With r2SCAN shifted to the HSE06 gap, we obtain for Ag1 O1 S1 Y1 in Pcca a refractive index along the a axis at 589 nm of 2.60, a RI at 589 nm (along b) of 2.66 and a n (E ∥ c, λ = 589 nm) of 2.61.
With r²SCAN, we obtain for Hf3Si2 on diamond(110) an interfacial energy of 3.87 J/m^2.
With GGA-PBEsol, we obtain for the Ba-Zn-Cu-Al compound Ba₂ZnCuAl₆ in R3̄m a lowest zone-center optical phonon frequency (negative if imaginary) of -84.61 cm⁻¹.
Calculations on interstitial H in magnesium mercury cadmium telluride (MgHg₂Cd₂Te₅) in I4̄m2 with r2SCAN+rVV10, against HSE06's band edges yield an ionization energy of the deepest defect level, measured from the nearer band edge of 0.12 eV, a defect donor level below the conduction band edge of 0.12 eV, an acceptor transition level relative to the valence band maximum of 0.93 eV and a formation energy of interstitial H⁺ with the Fermi level at the valence band maximum of 0.90 eV.
With GGA-PBEsol, we obtain for the Sr-Hf-Ir-Al compound SrHfIrAl in F4̄3m a lowest zone-center optical phonon frequency (negative if imaginary) of 110.1 cm⁻¹, a photon energy at which the absorption coefficient reaches 10 μm⁻¹ of 1.279 eV, a reflectivity at 589 nm of 61.36 %, an index of refraction at 589 nm of 4.872, a 589 nm extinction coefficient of 3.994 and an index of refraction at 193 nm of 1.257.
Calculations on Fe-site Be in full-Heusler MnFe₂Si (doped with 25% beryllium) with AM05 yield a D(E) averaged from about 0.4 eV below to about 0.4 eV above EF of 0.800 states/eV per atom, a net spin magnetic moment per cell of 6.017 Bohr magnetons and a largest on-site spin moment of 2.195 Bohr magnetons.
With r²SCAN, we obtain for the (112̄0) surface of Sc-Pd-Ga compound ScPd₂Ga in P6₃/mmc (10.6 Å thick) a D(E) averaged from about 0.2 eV below to about 0.2 eV above EF of 0.560 states/eV per atom.
Calculations on tungsten difluoride dioxide in Cmcm with r2SCAN+rVV10 and r2SCAN yield an average longitudinal optical (LO) phonon energy of 80 meV.
With r²SCAN, we obtain for the Rh-Ga compound Rh₃Ga₁₆ in Ccce an average Bader volume of Rh of 18.3 Å^3 and an average Bader volume of Ga of 16.4 Å^3.
Calculations on scandium gallium aluminum nitride (Sc₂GaAlN₄) in P4mm with HISS yield a calculated bandgap energy of 1.98 eV.
Calculations on the Ba-Ca compound BaCa in Pmmn with HSE12s yield a D(E) averaged from about 0.2 eV below to about 0.2 eV above EF of 1.012 states/eV per atom and an average Fermi velocity of 2.445 10⁵ m/s.
With r²SCAN, we obtain for the Nb-V-Ir compound Nb₂V₃Ir in P6₃/mmc an asymmetry parameter of the electric field gradient at Nb of 0.00, an absolute value of the nuclear quadrupole coupling constant of niobium of 1.12 MHz, a position of the highest-frequency peak in the niobium NQR spectrum of 0.186 MHz and an asymmetry parameter of the electric field gradient at V of 1.
With r2SCAN+rVV10, we obtain for rhenium tetrabromide in C2/m a nearest-neighbour bond length d(Re–Br) of 2.45 Å.
With rVV10, we obtain for Br2 Cl1 I1 in C2/m ((001) in-plane biaxial strain of -3%) (remark: doubtful: it relaxed to a cell whose proportions differ from the given one's by over 8%) a calculated bandgap energy of 0.79 eV.
With r2SCAN+rVV10, we obtain for TiMnS4 in P2/m a calculated bandgap energy of 0.00 eV.
With r²SCAN, we obtain for the W-Fe-Ni-Ir compound WFeNiIr in I4̄m2 an absolute value of the nuclear quadrupole coupling constant of nickel of 5.78 MHz and a position of the highest-frequency peak in the nickel NQR spectrum of 2.89 MHz.